Computed values

Q: What does r2SCAN+rVV10 give for tetragonal FeMnRu4Ti2 (I4/mmm, No. 139)?
A: The unit cell volume (16 atoms) is 218.9 Å³ and the volume per atom is 13.68 Å³.

Q: What does rev-vdW-DF2 give for monoclinic Se3SiSn (Cc, No. 9)?
A: The conventional cell volume (Z = 8) is 1163 Å³.

Q: What does r2SCAN give for cubic N2YZr (Fd-3m, No. 227)?
A: The cell volume V (Z = 16) is 841.6 Å³.

Q: What does CHGNet 0.3.0 (machine-learned potential) give for tetragonal HfSe4V (P4/mmm, No. 123)?
A: The unit cell volume is 128.9 Å³ and the number of atoms in the cell is 6.

Task: estimate the r2SCAN result for cubic K2O4RbV (P213, No. 198).
Answer: unit cell volume (32 atoms) 578.9 Å³

Task: estimate the r2SCAN result for Sr2EuPaO6 (C2/m).
Answer: unit-cell volume 321.8 Å³, number of formula units Z 2 and volume per atom 16.09 Å³

Task: estimate the r2SCAN+U+rVV10 result for hexagonal Cl3LiV (P63/mmc, No. 194).
Answer: conventional cell volume 289.2 Å³ and number of formula units Z 2

Q: What does MACE-MPA-0 (machine-learned potential) give for orthorhombic AsLi6Sb (Amm2, No. 38)?
A: The unit-cell volume is 863.8 Å³, the number of atoms in the cell is 48 and the volume per atom is 18.00 Å³.